{"formula": "tetragonal TaAl4", "sg": "No. 87", "xc": "r2SCAN", "electric field gradient Vzz at Ta [×10²¹ V/m²]": 13.4, "electric field gradient asymmetry η at the tantalum nucleus": 0.00, "magnitude of CQ(Ta) [MHz]": 1026, "highest-frequency Ta NQR line [MHz]": 220, "electric field gradient Vzz at Al [×10²¹ V/m²]": 2.53, "electric field gradient asymmetry η at the aluminum nucleus": 0.77}
{"formula": "tetragonal CsTl2Cu2F7", "sg": "No. 139", "xc": "r2SCAN+U", "electric field gradient Vzz at Cs [×10²¹ V/m²]": -0.81, "electric field gradient asymmetry η at the cesium nucleus": 0.00, "magnitude of CQ(Cs) [MHz]": 0.067, "highest-frequency Cs NQR line [MHz]": 0.014, "electric field gradient Vzz at Tl [×10²¹ V/m²]": -1.18, "electric field gradient asymmetry η at the thallium nucleus": 0.00}
{"formula": "monoclinic Sr4PdAg2", "sg": "No. 12", "xc": "r2SCAN", "electric field gradient Vzz at Pd [×10²¹ V/m²]": -2.53, "electric field gradient asymmetry η at the palladium nucleus": 0.40, "magnitude of CQ(Pd) [MHz]": 40.3, "highest-frequency Pd NQR line [MHz]": 11.8, "electric field gradient Vzz at Ag [×10²¹ V/m²]": 5.84, "electric field gradient asymmetry η at the silver nucleus": 0.17}
{"formula": "tetragonal Au2Zn", "sg": "No. 139", "xc": "r2SCAN", "electric field gradient Vzz at Zn [×10²¹ V/m²]": -0.45, "electric field gradient asymmetry η at the zinc nucleus": 0.00, "magnitude of CQ(Zn) [MHz]": 1.33, "highest-frequency Zn NQR line [MHz]": 0.399}